First-principles data

[DFT (r2SCAN)] Ba2Au4Zn3Ga [P-4m2], +4.5% biaxial strain in the (001) plane (remark: doubtful): E_strained − E_unstrained = 18.06 meV/atom
[DFT (r2SCAN)] trigonal InGaAsSb [P3m1, no. 156], -0.75% biaxial strain in the (11-20) plane: E_strained − E_unstrained = 0.997 meV/atom, average in-plane stress (σxx + σyy)/2 (tensile > 0) = -0.806 GPa
[DFT (PBEsol)] orthorhombic magnesium tetraboride [Pnma, no. 62], +2.4% biaxial strain in the (001) plane: E_strained − E_unstrained = 9.229 meV/atom, average in-plane stress (σxx + σyy)/2 (tensile > 0) = 6.899 GPa
[r²SCAN+D3(BJ)] tungstenite (tungsten disulfide) [P6_3/mmc, no. 194], +1.5% uniaxial strain along [11-20]: E_strained − E_unstrained = 2.870 meV/atom, uniaxial tensile stress (negative in compression) = 3.437 GPa
[r²SCAN+D3(BJ)] rhombohedral AuK2Cs3Sb2 [R-3m, no. 166], +2.4% biaxial strain in the (0001) plane: E_strained − E_unstrained = 6.071 meV/atom, average in-plane stress (σxx + σyy)/2 (tensile > 0) = 0.956 GPa
[MACE-MPA-0 (machine-learned potential)] Zr2RuGe2 [P4/mbm], +1% uniaxial strain along [110], other dimensions held (remark: doubtful: it relaxed to a cell whose proportions differ from the given one's by over 8%): E_strained − E_unstrained = 1.394 meV/atom, uniaxial tensile stress (negative in compression) = 2.514 GPa
[PET-OMAD-S (machine-learned potential)] monoclinic ZnMg3O4 [C2/m, no. 12], -1.5% biaxial strain in the (100) plane: E_strained − E_unstrained = 5.398 meV/atom, average in-plane stress (σxx + σyy)/2 (tensile > 0) = -6.174 GPa
[PET-OMAD-S (machine-learned potential)] MnP-type nickel monosilicide, +2% biaxial strain in the (100) plane, other dimensions held: E_strained − E_unstrained = 10.35 meV/atom, average in-plane stress (σxx + σyy)/2 (tensile > 0) = 6.716 GPa
[PET-MAD-S 1.6 (machine-learned potential)] rhombohedral Ru3Ti2Zr2N7 [R3m, no. 160], -1% biaxial strain in the (0001) plane: E_strained − E_unstrained = 3.220 meV/atom, average in-plane stress (σxx + σyy)/2 (tensile > 0) = -5.184 GPa
[MACE-MPA-0 (machine-learned potential)] orthorhombic RhNiV2 [Cmcm, no. 63], +2% uniaxial strain along [100]: E_strained − E_unstrained = 0.602 meV/atom, uniaxial tensile stress (negative in compression) = 0.754 GPa
[AM05] monoclinic AlB3P4 [Cm, no. 8], +1.6% biaxial strain in the (010) plane, other dimensions held: E_strained − E_unstrained = 7.481 meV/atom, average in-plane stress (σxx + σyy)/2 (tensile > 0) = 5.277 GPa
[MACE-MPA-0 (machine-learned potential)] rhombohedral In4ZnCdO8 [R3m, no. 160], +1.6% biaxial strain in the (0001) plane: E_strained − E_unstrained = 5.022 meV/atom, average in-plane stress (σxx + σyy)/2 (tensile > 0) = 3.564 GPa
[PET-OMAD-S (machine-learned potential)] tetragonal Ag2SrSi2 [I4/mmm, no. 139], +1% biaxial strain in the (001) plane: E_strained − E_unstrained = 1.282 meV/atom, average in-plane stress (σxx + σyy)/2 (tensile > 0) = 1.101 GPa